r2SCAN gives Ge2Te3 in P-1 a unit cell volume of 373.0 Å³ and a number of atoms in the cell of 10.
LDA gives NaIn2Cl3 in Immm a unit cell volume (12 atoms) of 313.9 Å³ and a volume per atom of 26.15 Å³.
MACE-MPA-0 (machine-learned potential) gives Ti2V2Si3 in C2/m a unit cell volume of 193.9 Å³ and a number of formula units Z of 2.
PBEsol gives RuCo2Pd in P4/mmm (remark: doubtful) a unit-cell volume (4 atoms) of 49.56 Å³.
WC predicts that L12 Ni3Pd in Pm-3m has a cell volume V of 46.27 Å³ and a number of atoms in the cell of 4.
r2SCAN predicts that Ta7V3O20 in Cmmm has a unit-cell volume (60 atoms) of 691.8 Å³ and a volume per atom of 11.53 Å³.
SOGGA predicts that ZrSi2-type HfSi2 has a unit cell volume of 188.6 Å³ and a number of atoms in the cell of 12.
r2SCAN predicts that SrCoNiGe2 in I-4m2 has a unit cell volume (10 atoms) of 178.7 Å³.
PBEsol gives SrCoF6 in R-3m (remark: doubtful) a unit cell volume (hexagonal axes, 24 atoms) of 289.1 Å³.
HSE06 gives RbTlI2 in R-3m a cell volume (hexagonal axes, Z = 3) of 579.3 Å³ and a volume per atom of 48.27 Å³.
PBE predicts that Hf2Fe4SnC in P4/mmm has a volume of the conventional unit cell (8 atoms) of 106.6 Å³.
PBEsol gives Pd2C in I4/mcm a volume of the unit cell (Z = 4) of 140.2 Å³.